lithium thallium titanium telluride LiTlTiTe3 (P21/m) / r2SCAN+rVV10 / EFG tensor eigenvalue V_zz for Ti: -1.14 ×10²¹ V/m² / asymmetry parameter of the electric field gradient at Ti: 0.40 / magnitude of e²qQ/h at the Ti site: 6.78 MHz / highest pure quadrupole resonance frequency of titanium: 1.43 MHz
La2IBr5 (Pm) / r2SCAN+rVV10 / EFG tensor eigenvalue V_zz for I: -9.36 ×10²¹ V/m² / asymmetry parameter of the electric field gradient at I: 0.95 / magnitude of e²qQ/h at the I site: 156 MHz / highest pure quadrupole resonance frequency of iodine: 41.5 MHz